Computed values

K2CeAcTe4 (P2/m) by r2SCAN+rVV10 shifted to the HSE06 gap → computed onset above band gap 0.96 eV, onset of direct absorption at 10 per μm 3.88 eV, direct absorption at 589 nm 0.00 per μm, efficiency of an ideal solar cell 0.5 μm thick by direct absorption 3.6 %
AuN2Te (P-1) by r2SCAN+rVV10 shifted to the HSE06 gap → computed onset above band gap 0.46 eV, onset of direct absorption at 10 per μm 1.94 eV, efficiency of an ideal solar cell 0.5 μm thick by direct absorption 17.2 %
Sr2Te2S5 (P-1) by r2SCAN+rVV10 shifted to the HSE06 gap → computed onset above band gap 0.30 eV, onset of direct absorption at 10 per μm 1.61 eV, efficiency of an ideal solar cell 0.5 μm thick by direct absorption 24.0 %
Ba2TiTaS6 (R-3m) by r2SCAN shifted to the HSE06 gap → computed onset above band gap 0.40 eV, onset of direct absorption at 10 per μm 0.98 eV, direct absorption at 589 nm 18 per μm, efficiency of an ideal solar cell 0.5 μm thick by direct absorption 13.0 %
Li2Tl2PuSe4 (C2/m) by r2SCAN+rVV10 shifted to the HSE06 gap → computed onset above band gap 0.21 eV, onset of direct absorption at 10 per μm 1.78 eV, direct absorption at 589 nm 19 per μm, efficiency of an ideal solar cell 0.5 μm thick by direct absorption 25.8 %
CsHo2Ag3Te5 (Cmcm) by r2SCAN+rVV10 shifted to the HSE06 gap (remark: 4f levels left out) → computed onset above band gap 0.46 eV, onset of direct absorption at 10 per μm 2.55 eV, direct absorption at 589 nm 0.97 per μm, efficiency of an ideal solar cell 0.5 μm thick by direct absorption 16.5 %
K2Ca2AsP (P4mm) by r2SCAN+rVV10 shifted to the HSE06 gap → computed onset above band gap 0.27 eV, onset of direct absorption at 10 per μm 2.89 eV, direct absorption at 589 nm 0.00 per μm, efficiency of an ideal solar cell 0.5 μm thick by direct absorption 10.7 %
C12H10BrN3O2S (P-1) by r2SCAN+rVV10 shifted to the HSE06 gap → computed onset above band gap 0.13 eV, onset of direct absorption at 10 per μm 2.79 eV, direct absorption at 589 nm 0.00 per μm, efficiency of an ideal solar cell 0.5 μm thick by direct absorption 7.3 %
Rb3ScBi2 (Ibam) by r2SCAN+rVV10 shifted to the HSE06 gap → computed onset above band gap 0.65 eV, onset of direct absorption at 10 per μm 1.95 eV, direct absorption at 589 nm 27 per μm, efficiency of an ideal solar cell 0.5 μm thick by direct absorption 15.5 %
KAuPuS3 (Cmcm) by r2SCAN+rVV10 shifted to the HSE06 gap → computed onset above band gap 0.16 eV, onset of direct absorption at 10 per μm 1.70 eV, direct absorption at 589 nm 39 per μm, efficiency of an ideal solar cell 0.5 μm thick by direct absorption 27.3 %
ZnInAlTe4 (I-4) by r2SCAN+rVV10 shifted to the HSE06 gap → computed onset above band gap 0.32 eV, onset of direct absorption at 10 per μm 2.64 eV, direct absorption at 589 nm 0.00 per μm, efficiency of an ideal solar cell 0.5 μm thick by direct absorption 14.9 %
Ba2NpMoO6 (I4/m) by r2SCAN+U shifted to the HSE06 gap → computed onset above band gap 0.16 eV, onset of direct absorption at 10 per μm 2.06 eV, efficiency of an ideal solar cell 0.5 μm thick by direct absorption 25.1 %